Computed values

| Compound | Symmetry | Theory | Remark | Result |
|---|---|---|---|---|
| Sn8NiMn3 | #89 | r2SCAN | not the ground state | total spin moment 10.25 μB per formula unit |
| Heusler SnVNi2 | - | revPBE+D3 | in its own antiferromagnetic order | total magnetic moment 0.00 μB/formula unit |
| Ga2Ni3Mn | #164 | r2SCAN-L | other calculations of this phase find no net moment | net moment 4.10 μB/formula unit |
| Zn9Ag2Y3 | #71 | r2SCAN+rVV10 | - | magnetic moment per formula unit 0.00 μB |